Computed values

tetragonal Rh2RuScB [P4/mmm], neutral interstitial hydrogen atom (H_i), vs. pure elements, 30 atoms/cell | HSE06 (remark: doubtful: it includes the strain energy of another functional's geometry) | formation enthalpy -0.57 eV
MgPb3S3Se [P1], neutral Mg vacancy, 32-atom cell, from the pure elements | PET-MAD-S 1.6 (machine-learned potential) | formation enthalpy 3.62 eV
tetragonal Sn2ZnPtBa [P4/nmm], neutral platinum vacancy defect (Vac_Pt), platinum-rich environment | r2SCAN | formation enthalpy 2.19 eV
trigonal ZrAgKF6 [P312], neutral interstitial hydrogen atom (H_i), vs. pure elements, 27 atoms/cell | optB86b-vdW (remark: doubtful: it includes the strain energy of another functional's geometry) | formation enthalpy 1.12 eV
cubic Ta2Zr [Fd-3m], neutral interstitial hydrogen atom (H_i), 24-atom host supercell, Ta-rich regime | PET-OMat-S (machine-learned potential) | formation enthalpy -0.68 eV
TiMo2Ge6 [C222], neutral Ge vacancy (next to 5 Ge, 2 Mo and 3 Ti), 36-atom cell, from the pure elements | r2SCAN | formation enthalpy 0.78 eV
orthorhombic Fe3Sr2O3S2 [Pbam], neutral strontium vacancy defect (Vac_Sr), vs. pure elements, 40 atoms/cell | r2SCAN (remark: doubtful: it includes the strain energy of another functional's geometry) | formation enthalpy 3.95 eV
tetragonal AuVHf2C [P4/mmm], neutral vanadium vacancy defect (Va_V), vs. pure elements, 30 atoms/cell | r2SCAN | formation enthalpy 2.91 eV
cubic K2SiH6 [Fm-3m], neutral interstitial fluorine atom (F_i), vs. pure elements, 36 atoms/cell | SevenNet-0 (machine-learned potential) | formation enthalpy -3.41 eV
PdPtCo2Ge2 [P4mm], neutral Co-on-Pd antisite, 24-atom cell, from the pure elements | r2SCAN | formation enthalpy 0.67 eV
orthorhombic Zn2Hg3Cd3Se8 [Cmm2], neutral zinc vacancy defect (Vac_Zn) (site 1 of 2), vs. pure elements, 32 atoms/cell | HSE06 (remark: doubtful: it includes the strain energy of another functional's geometry) | formation enthalpy 4.06 eV
trigonal Sn2In3PtSr3 [P31m], neutral tin-on-indium antisite defect (Sn_In), vs. pure elements, 27 atoms/cell | r2SCAN+rVV10 (remark: doubtful: it includes the strain energy of another functional's geometry) | formation enthalpy 0.03 eV
trigonal Ru2CaBa3O9 [P-3m1], neutral calcium vacancy defect (Vac_Ca), calcium-rich environment | r2SCAN | formation enthalpy 7.78 eV
trigonal GaInSe2 [P3m1], neutral gallium vacancy defect (Vac_Ga) (site 2 of 2), vs. pure elements, 32 atoms/cell | PET-OMat-S+D3(BJ) (machine-learned potential) | formation enthalpy 1.96 eV
BaZnIn6 [P4/mmm], neutral Ba vacancy, 32-atom cell, from the pure elements | PET-OMat-S (machine-learned potential) | formation enthalpy 2.58 eV
cuprostibite (Cu2Sb), neutral copper vacancy defect (Vac_Cu), 2c site (0.25, 0.25, 0.27), under Cu-rich conditions | r2SCAN | formation enthalpy -0.04 eV
triclinic Ga2HgS2Se2 [P1], neutral sulfur vacancy defect (Vac_S) (site 2 of 2), vs. pure elements, 35 atoms/cell | PBEsol | formation enthalpy 2.04 eV
rhombohedral TiTa3Mg4N8 [R-3m], neutral magnesium vacancy defect (Vac_Mg) (site 2 of 2), vs. pure elements, 32 atoms/cell | r2SCAN | formation enthalpy 2.08 eV
rhombohedral InAg2AuSc4 [R-3m], neutral silver vacancy defect (Vac_Ag), vs. pure elements, 32 atoms/cell | HSE06 (remark: doubtful: it includes the strain energy of another functional's geometry) | formation enthalpy 1.19 eV
orthorhombic Sr4NaSiS4 [Pban], neutral sulfur vacancy defect (Vac_S), sulfur-rich environment | r2SCAN | formation enthalpy 5.04 eV
tetragonal ZrHf3O8 [I-42m], neutral oxygen vacancy defect (Vac_O), O-rich chemical potentials, position 8i, (x, y, z) = (0.25, 0.25, 0.1) | r2SCAN (remark: Another defect let the crystal relax to a form that is 22 meV per atom lower, so the crystal is unstable at 0 K, and these numbers are for the undistorted form) | formation enthalpy 6.35 eV
Th8Co3IrSe4 [R-3m], neutral Th vacancy, site 18h at 0.16 0.84 0.1, Th-rich | r2SCAN+rVV10 | formation enthalpy 3.08 eV
trigonal NbTaHfN3 [P3m1], neutral tantalum vacancy defect (Vac_Ta) (site 2 of 2), vs. pure elements, 48 atoms/cell | PBEsol | formation enthalpy 2.18 eV
monoclinic WSTe [Cm], neutral tellurium-on-sulfur antisite defect (Te_S) (site 4 of 4), vs. pure elements, 24 atoms/cell | rev-vdW-DF2 (remark: doubtful: it includes the strain energy of another functional's geometry) | formation enthalpy 1.27 eV
UNi2Al3 [Cmmm], neutral Ni-on-U antisite, 36-atom cell, from the pure elements | BEEF-vdW (remark: doubtful: it includes the strain energy of another functional's geometry) | formation enthalpy 2.80 eV
rhombohedral ScMg2SbO6 [R3], neutral scandium self-interstitial (Sc_i), vs. pure elements, 40 atoms/cell | HSE06 (remark: doubtful: it includes the strain energy of another functional's geometry) | formation enthalpy 1.43 eV
Cr6AlP [Pm-3], neutral P vacancy, 32-atom cell, from the pure elements | HSE06 (remark: doubtful: it includes the strain energy of another functional's geometry) | formation enthalpy 5.14 eV
trigonal Zn6Au3La2 [P31m], neutral lanthanum vacancy defect (Vac_La), vs. pure elements, 33 atoms/cell | PET-OMAD-S (machine-learned potential) (remark: doubtful: it relaxed to a cell whose proportions differ from the given one's by over 8%) | formation enthalpy 3.04 eV
hexagonal GaSr6N5 [P63/mcm], neutral strontium vacancy defect (Vac_Sr), strontium-rich environment | r2SCAN | formation enthalpy 4.10 eV
tetragonal FeCaB [P4/nmm], neutral calcium self-interstitial (Ca_i), vs. pure elements, 24 atoms/cell | revTPSS (remark: doubtful: it includes the strain energy of another functional's geometry) | formation enthalpy 2.90 eV
orthorhombic GaNi2Co5 [Amm2], neutral cobalt-on-nickel antisite defect (Co_Ni) (site 1 of 2), vs. pure elements, 32 atoms/cell | PBEsol | formation enthalpy 0.17 eV
epsilon carbide (Fe3C), neutral interstitial oxygen atom (O_i), vs. pure elements, 24 atoms/cell | HSE06 (remark: doubtful: it includes the strain energy of another functional's geometry) | formation enthalpy -1.00 eV